Simulation summary

crystal; symmetry; case; theory; remark; result
CuHg2BS4; I-4; lanthanum replacing mercury (La_Hg), 2c site (0, 0.5, 0.25), most favorable growth conditions for this defect; r2SCAN with HSE06 band edges; -; "formation energy with Fermi level at valence band top (charge +1) 0.47 eV; formation energy with Fermi level at valence band top (charge 0) 1.72 eV; formation energy with Fermi level at valence band top (charge -1) 3.19 eV"
Y3Mg3IrPtCu; P-6; -; DFT-r2SCAN; -; "elastic constant (C11) 113 GPa; elastic constant (C12) 62.1 GPa; elastic constant (C13) 71.7 GPa; elastic constant (C33) 110 GPa; elastic constant (C44) 34.7 GPa"
V2MoC3; P-6m2; -; DFT-r2SCAN; -; "shear modulus 199 GPa; Young's modulus 498 GPa"
RbBa2OsO5; Immm; -; DFT-r2SCAN; -; "mean field temperature 600 K; Curie Weiss temperature -545 K; magnon bandwidth 123 meV; fastest magnon speed 73 km/s"
Zr71Au19Cu10 glass; -; -; DFT-r2SCAN; "a learned potential made the glass; this method failed its lab check"; total thermal conductivity (600 K) 9.29 W/(m K)
WMoSe3S; P3m1; at a temperature of 600 K; r2SCAN+rVV10; -; "lattice thermal conductivity (a) 33 W/(m K); lattice thermal conductivity (b) 33 W/(m K); lattice thermal conductivity (c) 0.66 W/(m K)"
Ag6HfF12; R-3; -; DFT-r2SCAN; -; states at Fermi level with spin-orbit coupling 0.45 per eV per atom
BaSr2CaS4; P2/m; -; DFT-r2SCAN; -; static dielectric constant 12.7
Cs2KAl3F12; R-3m; holes; r2SCAN+SOC; The holes are so heavy that they may hop rather than move in bands, which the calculation assumes; "Seebeck coefficient at 600 K (doping 1e+18 per cm³) 901 μV/K; Seebeck coefficient at 600 K (doping 1e+19 per cm³) 703 μV/K; Seebeck coefficient at 600 K (doping 1e+20 per cm³) 504 μV/K; Seebeck coefficient at 600 K (doping 1e+21 per cm³) 305 μV/K"
K2Hf4Mo3Si3O24; C2; -; DFT-r2SCAN; -; net magnetic moment 0.00 μB/atom
PuNTe; P4/nmm; +2% biaxial strain parallel to (001); PBEsol+SOC; -; computed band gap 0.00 eV
(110)-oriented VWO4 surface; Cmmm; terminated by a half layer of V, with O beneath; DFT-r2SCAN; -; surface energy 1.64 J/m2